When SnAl4S7 in Pc (temperature: 600 K) is calculated with r2SCAN, the median mean free path of heat carriers is 19 nm, the median group velocity v_g of the heat carriers is 2.3 km/s and the median lifetime of heat-carrying phonons is 8.0 ps.

We ran r2SCAN on Ga2ZnO4 spinel (temperature: 600 K) and found that its median mean free path of heat carriers is 75 nm, its median group velocity v_g of the heat carriers is 3.7 km/s and its median lifetime of heat-carrying phonons is 18 ps.

We ran r2SCAN+U on K2NiO2 in I4/mmm (at 300 K) and found that its median mean free path of heat carriers is 12 nm, its median group velocity v_g of the heat carriers is 2.0 km/s and its median lifetime of heat-carrying phonons is 5.7 ps.

We ran r2SCAN on LaCuTeS in P21/c (at 300 K) and found that its median mean free path of heat carriers is 28 nm, its median group velocity v_g of the heat carriers is 2.0 km/s and its median lifetime of heat-carrying phonons is 13 ps.